1. K<sub>2</sub>B<sub>12</sub>H<sub>12</sub> (Fm-3): DFT (r2SCAN) ε(0) 4
2. TiSrO<sub>3</sub> (P2<sub>1</sub>/m), +3% [001] uniaxial strain: DFT (PBEsol) ε(0) 10 [measured: unstrained TiSrO3 (Pm-3m): static permittivity 310 (293 K)]
3. Ca<sub>2</sub>GeSiN<sub>4</sub> (I-4): DFT (r2SCAN) ε(0) 15
4. Ge<sub>3</sub>SeS<sub>2</sub> (P2<sub>1</sub>/m): r2SCAN and r2SCAN+rVV10 ε(0) 25
5. RbGeBr3 (Pna21): r2SCAN and r2SCAN+rVV10 ε(0) 9
6. Cu<sub>2</sub>SrSe<sub>2</sub> (C2/c): DFT (PBEsol) (remark: doubtful) ε(0) 14
7. ZnLa<sub>2</sub>BaO<sub>5</sub> (I4/mcm): PBE0 ε(0) 33 [measured: static permittivity 20.3 (ceramic, microwave frequency)]
8. GaLiCs<sub>2</sub>F<sub>6</sub> (P-3m1): DFT (r2SCAN) ε(0) 8
9. olivine-type Al<sub>2</sub>BeO<sub>4</sub>: DFT (r2SCAN) ε(0) 9 [measured: static permittivity 8.93 (chrysoberyl)]
10. rhombohedral CdSrO2 (R-3m): DFT (PBEsol) ε(0) 19
11. Pb3S2Cl2 (C2/m): DFT (PBEsol) ε(0) 34
12. spinel In<sub>5</sub>AgS<sub>8</sub>: DFT (r2SCAN) ε(0) 13
13. Mg<sub>3</sub>SiO<sub>4</sub>F<sub>2</sub> (Pnma): DFT (r2SCAN) ε(0) 6
14. CaSrBaF<sub>6</sub> (Imm2): DFT (PBEsol) ε(0) 9
15. RbHI2 (I4/mcm): DFT (PBEsol) ε(0) 8
16. HgCd<sub>2</sub>MgS<sub>4</sub> (Pm): DFT (r2SCAN) ε(0) 10
17. YLaO<sub>3</sub> (P-6m2): DFT (PBEsol) ε(0) 15 [measured: YLaO3 (Pnma): static permittivity 29 (film, La2O3 and Y2O3 combined 1:1)]
18. Bi<sub>2</sub>BaB<sub>4</sub>O<sub>10</sub> (P2<sub>1</sub>/c): DFT (r2SCAN) ε(0) 14
19. Lu2Mo3O12 (Pbcn): DFT (r2SCAN) ε(0) 7
20. LuRbO<sub>2</sub> (R-3m): DFT (r2SCAN) ε(0) 14
21. Fe<sub>2</sub>Ba<sub>2</sub>O<sub>5</sub> (Imma): r2SCAN+U and HSE06 ε(0) 28
22. GaCdSbTe (R3m): r2SCAN and r2SCAN+rVV10 ε(0) 14
23. PbFCl-type LaSeF (P4/nmm): DFT (PBEsol) (remark: doubtful) ε(0) 18
24. K2PdH6 (Fm-3m), on the lattice of Rb2PdH6: r2SCAN+D3(BJ)-ATM ε(0) 7
25. InSe (Pnnm): r2SCAN+D4 ε(0) 17 [measured: InSe (phase not stated): static permittivity 10.6]
26. Li2NiW2O8 (P-1): r2SCAN+U and HSE06 ε(0) 13
27. AlBaGeH (P3m1): DFT (r2SCAN) ε(0) 18
28. Ba4SnP4 (P42/nmc): r2SCAN and r2SCAN+rVV10 ε(0) 20
29. Al<sub>2</sub>ZnSe<sub>4</sub> (P-42m), -0.75% [110] uniaxial strain: DFT (r2SCAN) ε(0) 9
30. RbHS (I4/m), on the lattice of CsHS: DFT (PBEsol) ε(0) 12
31. CdZn3O4 (P3m1): DFT (r2SCAN) ε(0) 10
32. Ba2Ca2BiPO (I4mm): r2SCAN and r2SCAN+rVV10 ε(0) 22